Task: estimate the DFT (r2SCAN) result for Fe2PtAl (space group P4/mmm).
Answer: energy above hull 85 meV/atom, cohesive energy 5.12 eV/atom, states at Fermi level 0.55 per eV per atom, unenhanced Sommerfeld coefficient 5.16 mJ/(mol K²), density 10.45 g/cm³ and formation energy with spin-orbit coupling -0.464 eV/atom

Task: estimate the DFT (r2SCAN) result for HfNiAu (space group I4mm).
Answer: energy above hull 16 meV/atom, cohesive energy 5.36 eV/atom, states at Fermi level 0.34 per eV per atom, unenhanced Sommerfeld coefficient 2.43 mJ/(mol K²), density 14.88 g/cm³ and formation energy with spin-orbit coupling -0.578 eV/atom

Q: What does DFT (r2SCAN) give for MgHfZn2 (space group P4/mmm)?
A: The energy above hull is 27 meV/atom, the cohesive energy is 2.94 eV/atom, the states at Fermi level is 0.33 per eV per atom, the unenhanced Sommerfeld coefficient is 3.16 mJ/(mol K²), the density is 7.98 g/cm³ and the formation energy with spin-orbit coupling is -0.188 eV/atom.

Q: What does DFT (r2SCAN) give for Au₃InGa₇ (space group R-3c)?
A: The energy above hull is 83 meV/atom, the cohesive energy is 3.07 eV/atom, the states at Fermi level is 0.37 per eV per atom, the unenhanced Sommerfeld coefficient is 9.7 mJ/(mol K²), the density is 9.57 g/cm³ and the formation energy with spin-orbit coupling is -0.129 eV/atom.

Q: What does DFT (r2SCAN) give for Ca8In2Ga (space group C2/m)?
A: The energy above hull is 3 meV/atom, the cohesive energy is 2.60 eV/atom, the states at Fermi level is 0.27 per eV per atom, the unenhanced Sommerfeld coefficient is 6.9 mJ/(mol K²) and the density is 2.87 g/cm³.

Q: What does DFT (r2SCAN) give for ZnGa3ON3 (space group P1)?
A: The energy above hull is 82 meV/atom, the cohesive energy is 4.22 eV/atom, the states at Fermi level is 0.005 per eV per atom, the unenhanced Sommerfeld coefficient is 0.096 mJ/(mol K²) and the density is 5.95 g/cm³.

Q: What does DFT (r2SCAN) give for CaCo₂As₂ (space group I4/mmm)?
A: The energy above hull is 1 meV/atom, the cohesive energy is 4.05 eV/atom, the states at Fermi level is 0.43 per eV per atom, the unenhanced Sommerfeld coefficient is 5.10 mJ/(mol K²) and the density is 6.31 g/cm³.

Task: estimate the DFT (r2SCAN) result for Ag₃NiSb₃S₈ (space group R-3m).
Answer: energy above hull 80 meV/atom, cohesive energy 3.19 eV/atom, states at Fermi level 0.25 per eV per atom, unenhanced Sommerfeld coefficient 8.8 mJ/(mol K²), density 5.37 g/cm³ and formation energy with spin-orbit coupling -0.210 eV/atom

Task: estimate the r2SCAN+rVV10 result for Ba₂PdP (space group P2₁/m).
Answer: energy above hull 138 meV/atom, cohesive energy 4.01 eV/atom, states at Fermi level 0.68 per eV per atom, unenhanced Sommerfeld coefficient 6.40 mJ/(mol K²) and density 5.73 g/cm³

Task: estimate the DFT (r2SCAN) result for La₄RuPt (space group C2/c).
Answer: energy above hull 41 meV/atom, cohesive energy 5.19 eV/atom, states at Fermi level 0.93 per eV per atom, unenhanced Sommerfeld coefficient 13.20 mJ/(mol K²), density 7.35 g/cm³ and formation energy with spin-orbit coupling -0.565 eV/atom

Task: estimate the DFT (r2SCAN) result for Ca₂IrZn (space group Amm2).
Answer: energy above hull 46 meV/atom, cohesive energy 3.57 eV/atom, states at Fermi level 0.39 per eV per atom, unenhanced Sommerfeld coefficient 3.68 mJ/(mol K²), density 5.89 g/cm³ and formation energy with spin-orbit coupling -0.359 eV/atom

Task: estimate the DFT (r2SCAN) result for Zr₂Ir₂Au (space group P4/mbm).
Answer: energy above hull 62 meV/atom, cohesive energy 6.59 eV/atom, states at Fermi level 0.53 per eV per atom, unenhanced Sommerfeld coefficient 6.25 mJ/(mol K²), density 13.85 g/cm³ and formation energy with spin-orbit coupling -0.771 eV/atom